Simulation summary

With r2SCAN, we obtain for BaAuScS₃ in #11 a m*_DOS (electrons) of 0.99 m0, an effective conduction band density of states (300 K) of 2.5e+19 per cm³, a gap to the next-higher conduction band of 0.47 eV, a hole effective mass m_p* of 0.74 m0, a density of states effective mass of holes of 1.1 m0 and an effective density of states in the valence band at 300 K of 3e+19 per cm³.